Simulation summary

| formula | symmetry | system | functional | directionally averaged hole effective mass (harmonic mean) [m0] |
|---|---|---|---|---|
| Ba2O5Y2 | C2/m, monoclinic | - | EV93 | 1.423 |
| C13H10N4Te5 | C2 | +1.5% biaxial strain in the (010) plane | r²SCAN+D3(BJ) | 1.175 |
| Li2PdBr6 | R-3 | - | LDA (VWN) | 0.922 |
| barium gallate (BaGa2O4) | I41/a, tetragonal | - | EV93 | 1.086 |